When C18H18AuN6NaO2S6 (space group P-1) is calculated with r2SCAN+rVV10, the B/G is 2.92, the compressional wave velocity is 3.09 km/s, the transverse elastic wave velocity v_t is 1.50 km/s, the mean sound speed is 1.68 km/s, the Debye characteristic temperature is 220 K and the lower limit of lattice thermal conductivity is 0.65 W/(m·K). When ZrBi2 (space group Pnnm) is calculated with r2SCAN+rVV10 (remark: metallic, and in good metals electrons carry most of the heat), the B/G is 1.76, the compressional wave velocity is 3.61 km/s, the transverse elastic wave velocity v_t is 2.05 km/s, the mean sound speed is 2.28 km/s, the Debye characteristic temperature is 227 K and the lower limit of lattice thermal conductivity is 0.48 W/(m·K). We ran r²SCAN on YMgNi (space group P-62m) (remark: metallic, and in good metals electrons carry most of the heat) and found that its B/G is 3.78, its compressional wave velocity is 4.50 km/s, its transverse elastic wave velocity v_t is 1.99 km/s, its mean sound speed is 2.25 km/s, its Debye characteristic temperature is 246 K and its lower limit of lattice thermal conductivity is 0.64 W/(m·K). We ran r²SCAN on ScMgAgGa (space group F-43m) (remark: metallic, and in good metals electrons carry most of the heat) and found that its B/G is 2.11, its compressional wave velocity is 4.82 km/s, its transverse elastic wave velocity v_t is 2.60 km/s, its mean sound speed is 2.90 km/s, its Debye characteristic temperature is 326 K and its lower limit of lattice thermal conductivity is 0.80 W/(m·K).